| formula | symmetry | system | theory | remark | result |
|---|---|---|---|---|---|
| Ni2PdF8 | C2/m | at 300 K | r2SCAN+U | - | median free path of the heat carriers 34 nm; median vg (heat carriers) 2.6 km s⁻¹; median lifetime of the phonons responsible for heat conduction 11 ps |
| amorphous 49.3In2O3-50.7SnO2 (mol%) | - | - | r2SCAN+rVV10 | a learned potential made the glass | harmonic lattice specific heat CV at 500 K 0.422 J/g·K; harmonic lattice specific heat CV at 600 K 0.434 J/g·K |